Simulation summary

| formula | symmetry | system | theory | remark | result | observed |
|---|---|---|---|---|---|---|
| Na3Mg2UTe6 | C2/m | - | r2SCAN+rVV10 | - | vibrational entropy at 50 K 85 J/(mol K); vibrational entropy at 100 K 217 J/(mol K); vibrational entropy at 200 K 398 J/(mol K); vibrational entropy at 298 K 512 J/(mol K); vibrational entropy at 600 K 719 J/(mol K); vibrational entropy at 1000 K 871 J/(mol K) | - |
| VCr2 | I4/mmm | - | DFT-r2SCAN | - | formation energy relative to the convex hull 32 meV atom⁻¹; E_coh per atom 3.85 eV per atom; density of states at the Fermi energy 0.65 per eV per atom; bare Sommerfeld coefficient 4.62 mJ/(mol K²); density 6.72 g/cm3 | - |
| TiPt2Al4 | R-3m | - | PBEsol+DMFT | - | electronic specific-heat coefficient γ 21.945 mJ/(mol K²) | - |
| Ba3Pt4Al4 | Cmcm | - | DFT-r2SCAN | - | constant-volume heat capacity (Cv, 50 K) 125 J/(mol K); constant-volume heat capacity (Cv, 100 K) 190 J/(mol K); constant-volume heat capacity (Cv, 200 K) 243 J/(mol K); constant-volume heat capacity (Cv, 298 K) 258 J/(mol K); constant-volume heat capacity (Cv, 600 K) 271 J/(mol K); constant-volume heat capacity (Cv, 1000 K) 273 J/(mol K) | - |
| Y3NiPt2 | P2_1/m | - | DFT-r2SCAN | - | formation energy relative to the convex hull 0.0 meV atom⁻¹; E_coh per atom 5.76 eV per atom; density of states at the Fermi energy 0.63 per eV per atom; bare Sommerfeld coefficient 9.00 mJ/(mol K²); density 9.21 g/cm3; ΔE_f with SOC -1.008 eV per atom | - |
| ScHfIrCo | F-43m | -2% biaxial strain in the (110) plane | PBEsol+DMFT | - | electronic specific-heat coefficient γ 13.244 mJ/(mol K²) | - |
| Y2WO6 | P4_2/mnm | - | DFT-r2SCAN | - | vibrational entropy at 50 K 13.5 J/(mol K); vibrational entropy at 100 K 47.7 J/(mol K); vibrational entropy at 200 K 121.5 J/(mol K); vibrational entropy at 298 K 184.5 J/(mol K); vibrational entropy at 600 K 320.4 J/(mol K); vibrational entropy at 1000 K 430.2 J/(mol K) | Y2WO6 (P2/c): standard entropy = 155 J/(mol K) |
| Ti6GaC4 | Cmcm | - | PBEsol+DMFT at 600 K with a fixed double counting | - | magnetic-ion PDOS normalized to the total DOS at the poorer DMFT gap edge (0 when the gap is absent or determined by a wide band) 0.00 %; electronic heat capacity coefficient by DMFT 14.5 mJ/(mol K²) | - |
| TmBi2O4I | P4/mmm | - | DFT-r2SCAN | - | vibrational entropy at 50 K 32.0 J/(mol K); vibrational entropy at 100 K 85.6 J/(mol K); vibrational entropy at 200 K 172.0 J/(mol K); vibrational entropy at 298 K 236.0 J/(mol K); vibrational entropy at 600 K 364.0 J/(mol K); vibrational entropy at 1000 K 463.2 J/(mol K) | - |
| Ba2RhSn2 | C2/m | - | DFT-r2SCAN | - | formation energy relative to the convex hull 73 meV atom⁻¹; E_coh per atom 3.88 eV per atom; density of states at the Fermi energy 0.50 per eV per atom; bare Sommerfeld coefficient 5.85 mJ/(mol K²); density 6.38 g/cm3; ΔE_f with SOC -0.672 eV per atom | - |
| MgPdAgSn | F-43m | - | DFT-r2SCAN | - | formation energy relative to the convex hull 51 meV atom⁻¹; E_coh per atom 3.35 eV per atom; density of states at the Fermi energy 0.24 per eV per atom; bare Sommerfeld coefficient 2.28 mJ/(mol K²); density 8.32 g/cm3; ΔE_f with SOC -0.362 eV per atom | - |
| YPd2Al2 | I4/mmm | - | DFT-r2SCAN | - | formation energy relative to the convex hull 62 meV atom⁻¹; E_coh per atom 4.77 eV per atom; density of states at the Fermi energy 0.53 per eV per atom; bare Sommerfeld coefficient 6.25 mJ/(mol K²); density 6.38 g/cm3 | - |
| Ba2Al7Ge | P-4m2 | - | DFT-r2SCAN | - | formation energy relative to the convex hull 43 meV atom⁻¹; E_coh per atom 3.60 eV per atom; density of states at the Fermi energy 0.23 per eV per atom; bare Sommerfeld coefficient 5.4 mJ/(mol K²); density 3.77 g/cm3 | - |
| a-WNiTaP (atomic ratio W:Ni:Ta:P = 30:25:20:25) | - | - | DFT-r2SCAN | a learned potential made the glass | DOS at E_F 0.54 per eV per atom; Sommerfeld constant from the bare density of states 1.6 ×10⁻⁴ k_B/K per atom | - |
| BaCa2MgSi2O8 | P-3 | - | DFT-r2SCAN | - | vibrational entropy at 50 K 17 J/(mol K); vibrational entropy at 100 K 64 J/(mol K); vibrational entropy at 200 K 171 J/(mol K); vibrational entropy at 298 K 262 J/(mol K); vibrational entropy at 600 K 462 J/(mol K); vibrational entropy at 1000 K 629 J/(mol K) | - |
| MgZrPd2Ga2 | P-3m1 | - | DFT-r2SCAN | - | formation energy relative to the convex hull 64 meV atom⁻¹; E_coh per atom 4.21 eV per atom; density of states at the Fermi energy 0.53 per eV per atom; bare Sommerfeld coefficient 7.44 mJ/(mol K²); density 7.68 g/cm3 | - |
| Sn5As4P | I4/mmm | - | DFT-r2SCAN | - | formation energy relative to the convex hull 37 meV atom⁻¹; E_coh per atom 3.15 eV per atom; density of states at the Fermi energy 0.31 per eV per atom; bare Sommerfeld coefficient 7.4 mJ/(mol K²); density 6.59 g/cm3; ΔE_f with SOC -0.029 eV per atom | - |
| CrMnGaN | P-3m1 | - | DFT-r2SCAN | - | formation energy relative to the convex hull 121 meV atom⁻¹; E_coh per atom 4.01 eV per atom; density of states at the Fermi energy 0.46 per eV per atom; bare Sommerfeld coefficient 4.36 mJ/(mol K²); density 6.76 g/cm3 | - |
| Mo3SSe3Te2 | P3m1 | - | PBEsol+DMFT | - | electronic specific-heat coefficient γ 6.435 mJ/(mol K²) | - |
| ZrTiNi2Ge4 | P4mm | - | PBEsol+DMFT | - | electronic specific-heat coefficient γ 13.312 mJ/(mol K²) | - |
| HfTi2 | P6/mmm | double counting: fixed, bands: pbesol, kelvin: 600 | PBEsol+DMFT at 600 K with a fixed double counting | - | magnetic-ion PDOS normalized to the total DOS at the poorer DMFT gap edge (0 when the gap is absent or determined by a wide band) 0.00 %; electronic heat capacity coefficient by DMFT 7.5 mJ/(mol K²) | - |
| AlIrO3 | P63/mmc | - | PET-MAD, harmonic, on a structure that the potential relaxed and DFT didn't | - | first phononic band gap edge ratio from a machine-learned interatomic potential (upper/lower, 1 when there is no gap) 1.01; zero-point energy from a machine-learned potential 82.4 meV atom⁻¹; vibrational entropy at 298 K from a machine-learning potential 70.0 J/(mol K) | - |
| Ba2NiPdN | P4/mmm | - | DFT-r2SCAN | - | formation energy relative to the convex hull 52 meV atom⁻¹; E_coh per atom 4.06 eV per atom; density of states at the Fermi energy 0.35 per eV per atom; bare Sommerfeld coefficient 4.10 mJ/(mol K²); density 6.56 g/cm3 | - |
| CrB3 | R-3m | - | PBEsol+DMFT | - | electronic specific-heat coefficient γ 0.364 mJ/(mol K²) | - |
| Rb3Pu3SbSe8 | R-3m | - | r2SCAN+rVV10 | - | formation energy relative to the convex hull 15 meV atom⁻¹; E_coh per atom 4.04 eV per atom; density of states at the Fermi energy 0.66 per eV per atom; bare Sommerfeld coefficient 23.6 mJ/(mol K²); density 5.87 g/cm3; ΔE_f with SOC -1.498 eV per atom | - |
| CaPd3 | I4/mmm | - | DFT-r2SCAN | - | formation energy relative to the convex hull 64 meV atom⁻¹; E_coh per atom 4.10 eV per atom; density of states at the Fermi energy 0.65 per eV per atom; bare Sommerfeld coefficient 6.12 mJ/(mol K²); density 8.71 g/cm3 | - |
| YAm4O9 | Imm2 | - | DFT-r2SCAN | - | formation energy relative to the convex hull 45 meV atom⁻¹; E_coh per atom 6.01 eV per atom; density of states at the Fermi energy 0.58 per eV per atom; bare Sommerfeld coefficient 19.0 mJ/(mol K²); density 10.15 g/cm3; ΔE_f with SOC -3.324 eV per atom | - |
| RuIr8 | I4/mmm | - | DFT-r2SCAN | - | formation energy relative to the convex hull 0.0 meV atom⁻¹; E_coh per atom 7.06 eV per atom; density of states at the Fermi energy 0.72 per eV per atom; bare Sommerfeld coefficient 15.21 mJ/(mol K²); density 21.41 g/cm3; ΔE_f with SOC -0.039 eV per atom | - |
| Zr2Pt3Ga5 | Cmc21 | - | DFT-r2SCAN | - | formation energy relative to the convex hull 5 meV atom⁻¹; E_coh per atom 5.12 eV per atom; density of states at the Fermi energy 0.38 per eV per atom; bare Sommerfeld coefficient 8.9 mJ/(mol K²); density 10.96 g/cm3; ΔE_f with SOC -0.848 eV per atom | - |
| MoPt2Ge2Si | Pmc2_1 | - | DFT-r2SCAN | - | formation energy relative to the convex hull 12 meV atom⁻¹; E_coh per atom 5.36 eV per atom; density of states at the Fermi energy 0.21 per eV per atom; bare Sommerfeld coefficient 2.94 mJ/(mol K²); density 11.74 g/cm3; ΔE_f with SOC -0.438 eV per atom | - |
| Y6AgSe4 | Cmcm | - | r2SCAN+rVV10 | - | formation energy relative to the convex hull 0.0 meV atom⁻¹; E_coh per atom 5.20 eV per atom; density of states at the Fermi energy 0.55 per eV per atom; bare Sommerfeld coefficient 14.2 mJ/(mol K²); density 5.76 g/cm3 | - |
| Mo2Fe3Si | P6_3/mmc | - | DFT-r2SCAN | - | formation energy relative to the convex hull 23 meV atom⁻¹; E_coh per atom 5.17 eV per atom; density of states at the Fermi energy 0.50 per eV per atom; bare Sommerfeld coefficient 7.14 mJ/(mol K²); density 8.44 g/cm3 | - |